Calculated properties

CuCr2S4 (Fd-3m), started as Fd-3m
functional: PBEsol
remark: doubtful: differences from other cells or methods may come from unequal k-meshes, smearings or other settings
spin polarization around the Fermi energy: 80.12 %

CoAgAl5 intermetallic (R3m)
functional: PBEsol
spin polarization around the Fermi energy: -15.49 %

rubidium copper nickel chloride (Rb2CuNiCl6) (P-3m1)
functional: r2SCAN
remark: doubtful
spin polarization around the Fermi energy: -99.99 %

Ta6Cr5Mn (Immm), (001) surface, 6.5 Å film
functional: r2SCAN+rVV10
remark: doubtful
spin polarization around the Fermi energy: -43.12 %